Computed values

| compound | symmetry | method | result |
|---|---|---|---|
| La3O | P63/mcm | r²SCAN | volume of the unit cell (Z = 2) 234.3 Å³; volume per atom 29.29 Å³ |
| orthorhombic ruthenium diboride | Pmmn, orthorhombic | PET-OMAD-S (machine-learned potential) | volume of the unit cell (6 atoms) 53.02 Å³ |
| PbSnSTe | P4/mmm | r²SCAN | volume of the unit cell 120.6 Å³; number of formula units Z 1 |
| rhombohedral antimony(III) selenide | R-3m, rhombohedral | PBE+D3(BJ) | volume of the unit cell (hexagonal axes, Z = 3) 392.0 Å³ |
| C6H15Cl3N3P3 | P-1 | r2SCAN+rVV10 | volume of the unit cell (60 atoms) 668.4 Å³ |
| rhombohedral aluminium nitride | R3m, rhombohedral | PET-OMAD-S (machine-learned potential) | volume of the unit cell (hexagonal axes, 30 atoms) 314.6 Å³; volume per atom 10.49 Å³ |
| tetragonal Cd4SSe3 | P-4m2, tetragonal | GGA-PBEsol | volume of the unit cell 217.8 Å³; number of formula units Z 1 |
| hcp scandium | P6_3/mmc, hexagonal | GGA-PBE | volume of the unit cell (2 atoms) 49.45 Å³; volume per atom 24.72 Å³ |
| ZrV2N4 | Cmcm | PET-OMat-S (machine-learned potential) | volume of the unit cell 275.6 Å³; number of formula units Z 4 |
| orthorhombic Cs2PbClI2Br3 | Fmm2, orthorhombic | PET-OMat-S (machine-learned potential) | volume of the unit cell 1532 Å³; number of atoms in the cell 36 |
| Zr3CoIr2Ga2Al | Amm2 | r²SCAN | volume of the unit cell (Z = 2) 299.2 Å³ |
| trigonal Ga3NP2 | P3m1, trigonal | rSCAN | volume of the unit cell 104.7 Å³; number of atoms in the cell 6 |
| SrAgRhH6 | F-43m | PET-OMAD-S (machine-learned potential) | volume of the unit cell 362.8 Å³; number of atoms in the cell 36 |
| tetragonal strontium palladium arsenide (SrPd2As2) | I4/mmm, tetragonal | r²SCAN | volume of the unit cell 199.3 Å³; number of formula units Z 2 |
| α-Pd3Mg | I4/mmm | GGA-PBEsol | volume of the unit cell 238.4 Å³; number of formula units Z 4 |
| CrMnSi | P3m1 | GGA-PBEsol | volume of the unit cell (Z = 2) 65.10 Å³ |